Simulation summary

* La2IrPt3Al4 (space group P-4m2): r2SCAN volume of the conventional unit cell 192.3 Å³, number of formula units Z 1
* sphalerite ZnTe: r2SCAN volume of the conventional unit cell (8 atoms) 228.6 Å³
* rhombohedral Ga2PAs (space group R-3m, #166): r2SCAN volume of the conventional unit cell (hexagonal axes) 520.7 Å³, number of formula units Z 6
* SrCuSi (space group P63/mmc): PBE volume of the conventional unit cell (Z = 2) 137.6 Å³
* AcTeBr (space group Pnma): r²SCAN+D4 volume of the conventional unit cell 393.0 Å³, number of formula units Z 4
* trigonal Li2SnF6 (space group P-31m, #162): r2SCAN volume of the conventional unit cell (Z = 1) 95.63 Å³
* tetragonal CaZnBiSb (space group I4/mmm, #139): r2SCAN volume of the conventional unit cell (16 atoms) 431.0 Å³
* monoclinic Zn2Au2O3 (space group C2/m, #12): r2SCAN volume of the conventional unit cell (Z = 20) 1879 Å³, volume per atom 13.42 Å³
* cubic Sc4N3 (space group Pm-3m, #221): LAK volume of the conventional unit cell 93.78 Å³, number of formula units Z 1
* trigonal SrPbCu2O2S2 (space group P3m1, #156): LDA volume of the conventional unit cell (8 atoms) 138.2 Å³
* trigonal Zr3ON2 (space group P-3m1, #164): r2SCAN volume of the conventional unit cell 72.30 Å³, number of atoms in the cell 6, volume per atom 12.05 Å³
* orthorhombic Mg3FeSi2O8 (space group Pmc21, #26): r2SCAN volume of the conventional unit cell 292.4 Å³, number of formula units Z 2
* Ti2V2C3 (space group R3m): r2SCAN volume of the conventional unit cell (hexagonal axes) 223.4 Å³, number of formula units Z 3
* cubic CdTe: r2SCAN volume of the conventional unit cell 282.1 Å³, number of formula units Z 4, volume per atom 35.26 Å³
* Pt2TaTe6 (space group C2/m): r²SCAN+rVV10 volume of the conventional unit cell (18 atoms) 497.5 Å³
* Sc2CuAl (space group Amm2): vdW-DF3-opt2 volume of the conventional unit cell 148.7 Å³, number of formula units Z 2
* tetragonal MoRh2Si (space group P4/mmm, #123): r2SCAN volume of the conventional unit cell (Z = 1) 54.15 Å³
* HfTa2Cu (space group P4/mmm): r²SCAN+SOC volume of the conventional unit cell (4 atoms) 69.42 Å³
* Cd2SnO4 (space group Pbam): r2SCAN volume of the conventional unit cell 177.5 Å³, number of atoms in the cell 14
* tetragonal KNaNiF4 (space group I4mm, #107): PBEsol volume of the conventional unit cell (14 atoms) 192.2 Å³
* MnAu4 (space group I4/m): r2SCAN volume of the conventional unit cell (Z = 2) 170.5 Å³
* ScGaO (space group P4/nmm): r2SCAN volume of the conventional unit cell 95.88 Å³, number of formula units Z 2
* hexagonal BaAlGe (space group P63/mmc, #194): rev-vdW-DF2 volume of the conventional unit cell (Z = 2) 167.6 Å³
* monoclinic InGaAl2O6 (space group Cm, #8): MACE-MPA-0 (machine-learned potential) volume of the conventional unit cell 223.4 Å³, number of formula units Z 2, volume per atom 11.17 Å³
* siderite (FeCO3) (space group R-3c, #167): PBE volume of the conventional unit cell (hexagonal axes, Z = 6) 297.5 Å³, volume per atom 9.917 Å³
* tetragonal CaHfN2 (space group I41/amd, #141): PBEsol volume of the conventional unit cell 202.0 Å³, number of formula units Z 4
* SnGeO4 (space group I-4m2): rigid-ion Morse (force field) volume of the conventional unit cell 140.3 Å³, number of atoms in the cell 12, volume per atom 11.69 Å³
* orthorhombic CaAg2Ge2 (space group Fmmm, #69): SevenNet-l3i5 (machine-learned potential) volume of the conventional unit cell (Z = 4) 419.8 Å³, volume per atom 20.99 Å³
* orthorhombic Tl3Sr2YO8 (space group Pmc21, #26): r2SCAN volume of the conventional unit cell 408.0 Å³, number of atoms in the cell 28
* monoclinic SnSi5N8 (space group Pm, #6): r2SCAN volume of the conventional unit cell (14 atoms) 158.2 Å³
* orthorhombic Nb11Cr (space group Cmmm, #65): GFN1-xTB (tight binding) volume of the conventional unit cell 435.8 Å³, number of atoms in the cell 24
* tetragonal LaPd2Al2 (space group P4/nmm, #129): PBEsol volume of the conventional unit cell (Z = 2) 192.4 Å³, volume per atom 19.24 Å³